Simulation summary

Co3MnO4 in R-3m was studied in r²SCAN+U, where its unit cell volume (hexagonal axes) equals 239.5 Å³, its number of atoms in the cell equals 24 and its volume per atom equals 9.980 Å³.
Within PET-OMat-S+D3(BJ) (machine-learned potential), Ga2TeSe in P3m1 is found to have a unit cell volume of 216.5 Å³ and a number of atoms in the cell of 8.
Within r²SCAN+rVV10, BiSb in Fm-3m is found to have a unit cell volume of 252.4 Å³ and a number of formula units Z of 4.
Within r2SCAN meta-GGA, Li16O7 in Fm-3m is found to have a unit cell volume (Z = 4) of 792.1 Å³.
Ca4SnS5 in I4/mmm was studied in r2SCAN meta-GGA, where its unit cell volume equals 469.4 Å³, its number of formula units Z equals 2 and its volume per atom equals 23.47 Å³.
Within DFT-LDA, TiS in P-6m2 is found to have a unit cell volume of 27.97 Å³ and a number of formula units Z of 1.
Within SevenNet-l3i5 (machine-learned potential), Cs3LuBr6 in Fm-3m is found to have a unit cell volume (40 atoms) of 1870 Å³ and a volume per atom of 46.76 Å³.
Within DFT (PBEsol), Na2Mg2SbBi in P4mm is found to have a unit cell volume (6 atoms) of 166.5 Å³ and a volume per atom of 27.75 Å³.
V3NiIr2 in Cmmm was studied in r2SCAN meta-GGA, where its unit cell volume equals 156.2 Å³, its number of atoms in the cell equals 12 and its volume per atom equals 13.02 Å³.
Na2CdGeTe2Se2 in C2 was studied in PBE0, where its unit cell volume equals 460.9 Å³ and its number of atoms in the cell equals 16.
Al3B3N4P2 in Amm2 was studied in PBE+D3(BJ), where its unit cell volume equals 310.9 Å³ and its number of formula units Z equals 2.
Within PET-MAD-S 1.6 (machine-learned potential), RbHS in P21/m is found to have a unit cell volume (6 atoms) of 157.5 Å³ and a volume per atom of 26.25 Å³.
Within DFT (PBE), D03 Cu3Al is found to have a unit cell volume (Z = 4) of 202.4 Å³.
Within HISS, HfMo3C4 in Cmmm is found to have a unit cell volume (16 atoms) of 167.6 Å³.
ordered BiScSe1.5Te1.5 in Cm was studied in PBE+D3(BJ), where its unit cell volume equals 570.6 Å³, its number of atoms in the cell equals 20 and its volume per atom equals 28.53 Å³.
Cu2AlGaCl8 in C2 was studied in Hartree-Fock (remark: doubtful: it relaxed to a cell whose proportions differ from the given one's by over 8%), where its unit cell volume equals 853.1 Å³ and its number of formula units Z equals 2.
In4BAsSb4 in R-3m was studied in r2SCAN meta-GGA, where its unit cell volume (hexagonal axes) equals 739.5 Å³ and its number of atoms in the cell equals 30.
Within MACE-MPA-0 (machine-learned potential), AsNbO4 in Pna21 is found to have a unit cell volume (24 atoms) of 344.2 Å³ and a volume per atom of 14.34 Å³.
KAgF2 in R-3m was studied in r2SCAN meta-GGA, where its unit cell volume (hexagonal axes, Z = 3) equals 252.6 Å³.
Within DFT (PBE), SrGaSnH in P3m1 is found to have a unit cell volume of 90.43 Å³ and a number of formula units Z of 1.
TiGaSi in Cmcm was studied in PET-OMAD-S (machine-learned potential), where its unit cell volume (12 atoms) equals 176.2 Å³.
SrAu2MgSn in I-4m2 was studied in DFT (PBEsol), where its unit cell volume (10 atoms) equals 236.5 Å³.
Within r2SCAN meta-GGA, MnPt6Cu5 in P2/m is found to have a unit cell volume (12 atoms) of 164.0 Å³ and a volume per atom of 13.67 Å³.
Within r2SCAN meta-GGA, Y6Ni2Zn in Immm is found to have a unit cell volume (Z = 4) of 889.9 Å³.